Simulation summary

AgCsO2 [Pmmm, orthorhombic] by GGA-PBEsol (remark: doubtful) → relative permittivity ε_r (electronic contribution, averaged over directions) 5.630, n_avg (long-wavelength limit, mean over directions) 2.373
B1 LiBr by DFT-LDA → relative permittivity ε_r (electronic contribution, averaged over directions) 3.692, n_avg (long-wavelength limit, mean over directions) 1.921, extraordinary minus ordinary refractive index 0.000 [measured: electronic permittivity 3.2 (from n squared), refractive index 1.783 (cubic, single crystal, at 589 nm, 298 K)]
Li3SbSe4 [I-42m], on the lattice of Li3SbS4 by GGA-PBEsol → relative permittivity ε_r (electronic contribution, averaged over directions) 6.752, n_avg (long-wavelength limit, mean over directions) 2.598
AuRbH3 [I4/mmm, tetragonal] by GGA-PBEsol → relative permittivity ε_r (electronic contribution, averaged over directions) 6.285, n_avg (long-wavelength limit, mean over directions) 2.507, extraordinary minus ordinary refractive index -0.361
NiPtO4 [P-3m1], 1 + 1 superlattice by r²SCAN (remark: doubtful) → relative permittivity ε_r (electronic contribution, averaged over directions) 11.16, n_avg (long-wavelength limit, mean over directions) 3.341
Zn3SrBa2O6 [C2, monoclinic] by r²SCAN → relative permittivity ε_r (electronic contribution, averaged over directions) 3.807, n_avg (long-wavelength limit, mean over directions) 1.951
OsLiCsO4 [I-4, tetragonal] by GGA-PBEsol (remark: doubtful) → relative permittivity ε_r (electronic contribution, averaged over directions) 2.981, n_avg (long-wavelength limit, mean over directions) 1.727
Bi2Ag3K3 [R-3m, rhombohedral] by r²SCAN → relative permittivity ε_r (electronic contribution, averaged over directions) 9.052, n_avg (long-wavelength limit, mean over directions) 3.009